First-principles data

BaU2Te5 in I4/mcm
functional: r2SCAN+rVV10
bulk over shear modulus: 1.83
longitudinal sound speed: 3.02 km/s
transverse sound speed: 1.70 km/s
mean sound speed: 1.89 km/s
Debye temperature: 176 K
minimum lattice thermal conductivity: 0.35 W/(m K)

C5H8BrCuF2NO2 in P21/m
functional: r2SCAN+rVV10
bulk over shear modulus: 3.36
longitudinal sound speed: 3.86 km/s
transverse sound speed: 1.78 km/s
mean sound speed: 2.01 km/s
Debye temperature: 274 K
minimum lattice thermal conductivity: 0.87 W/(m K)

C8H4O6U in C2/c
functional: r2SCAN+rVV10
bulk over shear modulus: 2.84
longitudinal sound speed: 3.57 km/s
transverse sound speed: 1.75 km/s
mean sound speed: 1.96 km/s
Debye temperature: 259 K
minimum lattice thermal conductivity: 0.78 W/(m K)

Ba2AgGa3 in Fmmm
functional: DFT (r2SCAN)
remark: metallic, and in good metals electrons carry most of the heat
bulk over shear modulus: 2.00
longitudinal sound speed: 3.42 km/s
transverse sound speed: 1.87 km/s
mean sound speed: 2.09 km/s
Debye temperature: 202 K
minimum lattice thermal conductivity: 0.42 W/(m K)

C2F6Na2O4Sb2 in C2/c
functional: DFT (r2SCAN)
bulk over shear modulus: 1.80
longitudinal sound speed: 3.64 km/s
transverse sound speed: 2.06 km/s
mean sound speed: 2.29 km/s
Debye temperature: 283 K
minimum lattice thermal conductivity: 0.75 W/(m K)

Sc3Pt2Zn in P-3m1
functional: DFT (r2SCAN)
remark: metallic, and in good metals electrons carry most of the heat
bulk over shear modulus: 2.79
longitudinal sound speed: 4.49 km/s
transverse sound speed: 2.21 km/s
mean sound speed: 2.48 km/s
Debye temperature: 282 K
minimum lattice thermal conductivity: 0.72 W/(m K)

CCaO5Te in Pbca
functional: DFT (r2SCAN)
bulk over shear modulus: 1.89
longitudinal sound speed: 5.00 km/s
transverse sound speed: 2.79 km/s
mean sound speed: 3.10 km/s
Debye temperature: 395 K
minimum lattice thermal conductivity: 1.1 W/(m K)

GaIr2Sc3 in P4/mmm
functional: DFT (r2SCAN)
remark: metallic, and in good metals electrons carry most of the heat
bulk over shear modulus: 3.13
longitudinal sound speed: 4.49 km/s
transverse sound speed: 2.13 km/s
mean sound speed: 2.39 km/s
Debye temperature: 276 K
minimum lattice thermal conductivity: 0.73 W/(m K)